Simulation summary

When Au2Na4AsP (space group Amm2, #38) is calculated with DFT (r2SCAN), the electron density-of-states effective mass is 0.34 m_e, the conduction band effective density of states N_c at room temperature is 4.9e+18 cm^-3, the CB1–CB2 separation is 0.45 eV, the effective mass of holes is 0.41 m_e, the m_dh* is 1.2 m_e and the valence-band effective DOS at room temperature is 3.5e+19 cm^-3.

We ran DFT (r2SCAN) on Mo2Sr5N7 (space group P-1, #2) and found that its electron density-of-states effective mass is 2.0 m_e, its conduction band effective density of states N_c at room temperature is 6.9e+19 cm^-3, its CB1–CB2 separation is 0.12 eV, its effective mass of holes is 8.7 m_e, its m_dh* is 6.4 m_e and its valence-band effective DOS at room temperature is 4.1e+20 cm^-3.

We ran r²SCAN+rVV10 on C3H7NO2 (space group P212121, #19) and found that its electron density-of-states effective mass is 4.7 m_e, its conduction band effective density of states N_c at room temperature is 2.5e+20 cm^-3, its CB1–CB2 separation is 0.00 eV, its effective mass of holes is 22 m_e, its m_dh* is 25 m_e and its valence-band effective DOS at room temperature is 3.1e+21 cm^-3.

When EuSbO4 (space group P21/c, #14) is calculated with DFT (r2SCAN), the electron density-of-states effective mass is 9.2 m_e, the conduction band effective density of states N_c at room temperature is 7e+20 cm^-3, the energy separation to the next conduction band of the same spin is 0.00 eV, the separation between the spin-up and spin-down conduction band minima is 1.99 eV, the effective mass of holes is 6.5 m_e and the m_dh* is 6.5 m_e.

We ran DFT (r2SCAN) on Bi2DyO4I (space group P4/mmm, #123) and found that its electron density-of-states effective mass is 0.25 m_e, its conduction band effective density of states N_c at room temperature is 3.2e+18 cm^-3, its CB1–CB2 separation is 1.72 eV, its effective mass of holes is 0.76 m_e, its m_dh* is 3.3 m_e and its valence-band effective DOS at room temperature is 1.5e+20 cm^-3.

When Cu2(HF)2(HF2)F2 (space group C2/c) is calculated with DFT (r2SCAN), the electron density-of-states effective mass is 17 m_e, the conduction band effective density of states N_c at room temperature is 1.8e+21 cm^-3, the energy separation to the next conduction band of the same spin is 0.00 eV, the separation between the spin-up and spin-down conduction band minima is 1.89 eV, the effective mass of holes is 28 m_e and the m_dh* is 12 m_e.

We ran r²SCAN+rVV10 on CeBiNSe2 (space group P4/nmm) and found that its electron density-of-states effective mass is 0.79 m_e, its conduction band effective density of states N_c at room temperature is 1.7e+19 cm^-3, its CB1–CB2 separation is 0.05 eV, its effective mass of holes is 1.3 m_e, its m_dh* is 2.7 m_e and its valence-band effective DOS at room temperature is 1.1e+20 cm^-3.

When ZrNa2GeTe4 (space group P2/m, #10) is calculated with r²SCAN+rVV10, the electron density-of-states effective mass is 1.0 m_e, the conduction band effective density of states N_c at room temperature is 2.6e+19 cm^-3, the CB1–CB2 separation is 0.85 eV, the effective mass of holes is 0.24 m_e, the m_dh* is 0.32 m_e and the valence-band effective DOS at room temperature is 4.5e+18 cm^-3.

When C13H12N4O7 (space group P-1, #2) is calculated with r²SCAN+rVV10, the electron density-of-states effective mass is 6.6 m_e, the conduction band effective density of states N_c at room temperature is 4.3e+20 cm^-3, the CB1–CB2 separation is 0.00 eV, the effective mass of holes is 27 m_e, the m_dh* is 9.5 m_e and the valence-band effective DOS at room temperature is 7.4e+20 cm^-3.

When Bi2KCs2Br9 (space group P-3m1, #164) is calculated with r²SCAN+rVV10, the electron density-of-states effective mass is 0.43 m_e, the conduction band effective density of states N_c at room temperature is 7e+18 cm^-3, the CB1–CB2 separation is 0.49 eV, the effective mass of holes is 1.3 m_e, the m_dh* is 3.6 m_e and the valence-band effective DOS at room temperature is 1.7e+20 cm^-3.

We ran DFT (r2SCAN) on Na3TbEr2S6 (space group C2/m) and found that its electron density-of-states effective mass is 1.4 m_e, its conduction band effective density of states N_c at room temperature is 4.1e+19 cm^-3, its CB1–CB2 separation is 0.43 eV, its effective mass of holes is 0.99 m_e, its m_dh* is 1.9 m_e and its valence-band effective DOS at room temperature is 6.7e+19 cm^-3.

When TlAuBr2 (space group C2/m) is calculated with r²SCAN+rVV10, the electron density-of-states effective mass is 0.84 m_e, the conduction band effective density of states N_c at room temperature is 1.9e+19 cm^-3, the CB1–CB2 separation is 1.49 eV, the effective mass of holes is 0.82 m_e, the m_dh* is 1.5 m_e and the valence-band effective DOS at room temperature is 4.8e+19 cm^-3.

We ran DFT (r2SCAN) on Rb2(AsF6)F2 (space group C2/m) and found that its electron density-of-states effective mass is 28 m_e, its conduction band effective density of states N_c at room temperature is 3.8e+21 cm^-3, its energy separation to the next conduction band of the same spin is 2.88 eV, its separation between the spin-up and spin-down conduction band minima is 2.89 eV, its m_dh* is 24 m_e and its valence-band effective DOS at room temperature is 2.9e+21 cm^-3.

When FeBa2SbS5 (space group Pnma, #62) is calculated with r²SCAN+rVV10, the electron density-of-states effective mass is 8.9 m_e, the conduction band effective density of states N_c at room temperature is 6.6e+20 cm^-3, the energy separation to the next conduction band of the same spin is 0.00 eV, the effective mass of holes is 9.8 m_e, the m_dh* is 5.3 m_e and the valence-band effective DOS at room temperature is 3.1e+20 cm^-3.

When Li2CdC2O6 (space group R-3, #148) is calculated with r²SCAN+rVV10, the electron density-of-states effective mass is 0.63 m_e, the conduction band effective density of states N_c at room temperature is 1.2e+19 cm^-3, the CB1–CB2 separation is 1.55 eV, the effective mass of holes is 2.8 m_e, the m_dh* is 10 m_e and the valence-band effective DOS at room temperature is 8.2e+20 cm^-3.

When TiAu3NaSe4 (space group P-43m, #215) is calculated with r²SCAN+rVV10, the electron density-of-states effective mass is 0.18 m_e, the conduction band effective density of states N_c at room temperature is 2e+18 cm^-3, the CB1–CB2 separation is 1.20 eV, the effective mass of holes is 0.56 m_e, the m_dh* is 1.2 m_e and the valence-band effective DOS at room temperature is 3.3e+19 cm^-3.